* Cu₂MgSiTe₃S in #8: HSE06 unit cell volume (16 atoms) 407.0 Å³, volume per atom 25.44 Å³
* Cu₂TeSe in #187: GGA-PBE unit cell volume 76.35 Å³, number of formula units Z 1, volume per atom 19.09 Å³